Calculated properties

Task: estimate the r²SCAN+rVV10 result for a tetragonal CuAl2 (110)/monoclinic Sc2Si2O7 (010) junction (remark: this method failed a lab check: work of separation).
Answer: interface separation energy 1.63 J/m2

Q: What does r²SCAN+rVV10 shifted to the HSE06 gap give for CsBeI3 (C2/m, monoclinic)?
A: The direct optical absorption onset E_onset at 1 μm⁻¹ is 5.35 eV, the theoretical blueshift of the absorption onset from the bandgap is 0.23 eV, the direct optical absorption onset E_onset at 10 μm⁻¹ is 5.51 eV, the optical absorption coefficient for vertical transitions at a wavelength of 589 nm is 0.00 per μm and the ideal PCE at 0.5 μm absorber thickness (direct transitions only) is 0.0 %.

Task: estimate the DFT-r2SCAN result for NiPdTe (Pnma, orthorhombic).
Answer: elastic stiffness C11 199 GPa, elastic stiffness C12 93.4 GPa, elastic stiffness C13 105 GPa, elastic stiffness C22 171 GPa, elastic stiffness C23 102 GPa and elastic stiffness C33 203 GPa

Q: What does DFT-r2SCAN give for Sr2Pd2Ag (Immm, orthorhombic)?
A: The ε′(633 nm) is -0.93 and the ε″(633 nm) is 9.7.

Task: estimate the r²SCAN shifted to the HSE06 gap result for BaNi2S3 (P4_12_12, tetragonal).
Answer: theoretical blueshift of the absorption onset from the bandgap 0.41 eV, direct optical absorption onset E_onset at 10 μm⁻¹ 2.95 eV, optical absorption coefficient for vertical transitions at a wavelength of 589 nm 0.00 per μm and ideal PCE at 0.5 μm absorber thickness (direct transitions only) 9.3 %

Q: What does Boltzmann equation in r²SCAN+rVV10 give for FeIrBr6 (P-31c, trigonal)?
A: The mean phonon Γ/ω (r2SCAN, 300 K) is 1.6 %.

Task: estimate the DFT-PBEsol result for YAl2InN4 (C2/m, monoclinic) (remark: doubtful).
Answer: hole conductivity effective mass (directional harmonic mean) 1.005 m0

Task: estimate the DFT-r2SCAN result for Li2CoIn8 (P4/mmm, tetragonal).
Answer: theoretical band-gap energy 0.00 eV

Task: estimate the DFT-r2SCAN result for Cs2AgNbSe4 (Fddd, orthorhombic).
Answer: formation energy from the elements -1.15 eV/atom

Task: estimate the PET-OMat-S (machine-learned potential) result for LiGeP (R3m, rhombohedral).
Answer: elastic tensor component C44 24.11 GPa, Poisson's ratio (Hill) 0.141, polycrystalline longitudinal elastic wave velocity vl 4.908 km/s, S-wave velocity of the polycrystalline material 3.174 km/s and Debye temperature ΘD from the average sound velocity 390.2 K

Q: What does DFT-r2SCAN give for CsK2Yb(PO4)2 (P-3m1, trigonal)?
A: The net spin moment is 0.07 μ_B/atom.

Task: estimate the r²SCAN+rVV10 result for K3InNp2S6 (C2/m, monoclinic).
Answer: formation energy from the elements -1.65 eV/atom

Task: estimate the TPSSh result for Sr2AgAs (R-3m, rhombohedral).
Answer: theoretical band-gap energy 0.87 eV

Task: estimate the DFT-r2SCAN result for La3YbCu2O8 (P4mm, tetragonal).
Answer: magnitude of the spin contribution to the ytterbium magnetic moment in the presence of SOC 0.83 μB and magnitude of the spin contribution to the copper magnetic moment in the presence of SOC 0.48 μB

Task: estimate the DFT (LDA) result for AuGaSe2 (R-3m, rhombohedral).
Answer: average volume per atom 22.7 A^3/atom

Q: What does r²SCAN+rVV10 give for Cs3Bi2Br6Cl3 (P-3m1, trigonal)?
A: The Bader partial charge averaged over Cs sites is 0.88 e, the Bader partial charge averaged over Bi sites is 1.56 e, the Bader partial charge averaged over Br sites is -0.60 e and the Bader partial charge averaged over Cl sites is -0.73 e.

Q: What does r²SCAN+SOC give for ZrTa2Fe3 (P4/mmm, tetragonal) (alternating spin-up and spin-down (100) planes)?
A: The DOS within ~0.4 eV of EF is 0.692 states/eV per atom, the largest on-site spin moment is 1.484 μB and the maximum absolute site-resolved orbital moment m_orb is 0.035 μB.

Task: estimate the DFT-PBEsol result for the (010) surface of PtPdTeSe3 (Pc) (12.0 Å film).
Answer: work function φ 4.77 eV

Task: estimate the rVV10 result for hexagonal BN (-1.5% uniaxial deformation along [1-100]).
Answer: theoretical band-gap energy 4.13 eV
In experiments on unstrained BN (hexagonal, P63/mmc), the band gap is 6.4 eV (approximate).

Q: What does r²SCAN with HSE06 band edges give for antisite Ti on the As sublattice (Ti_As) in TiAs2O7 (C2/c, monoclinic) (at the allowed chemical potentials that minimize its formation energy)?
A: The formation energy (charge 0, Fermi level at VBM) is 2.69 eV and the formation energy (charge -1, Fermi level at VBM) is 3.78 eV.

Q: What does r²SCAN+U give for Sr3NiO4 (Pmn2_1, orthorhombic)?
A: The mass per unit volume is 5.22 g/cc.

Q: What does MACE-MPA-0 (machine-learned potential) give for GeSnO3 (R-3c, rhombohedral) (remark: without LO-TO splitting)?
A: The ω_max(Γ) is 672 cm⁻¹.

Q: What does DFT (LDA) give for TiAu4 (I4/m, tetragonal)?
A: The DOS within ~0.4 eV of EF is 0.757 states/eV per atom.

Task: estimate the DFT-r2SCAN result for HfTi3N (Pmn2_1, orthorhombic).
Answer: elastic stiffness C11 295 GPa, elastic stiffness C12 68.2 GPa, elastic stiffness C13 96.0 GPa, elastic stiffness C22 252 GPa, elastic stiffness C23 75.3 GPa and elastic stiffness C33 270 GPa